Calculated properties

Q: What does HSE06 give for BaPbO₃ [R3m]?
A: The unit cell volume (hexagonal axes) is 233.7 Å³ and the number of atoms in the cell is 15.

Q: What does r²SCAN give for NbTaMo7 [Fmm2]?
A: The unit cell volume (36 atoms) is 579.5 Å³.

Task: estimate the SevenNet-l3i5 (machine-learned potential) result for Au₃VSe₄ [P4̄3m].
Answer: unit cell volume 249.5 Å³ and number of atoms in the cell 8

Task: estimate the HSE06 result for NbCrW4CN5 [Pm].
Answer: unit cell volume 121.0 Å³ and number of formula units Z 1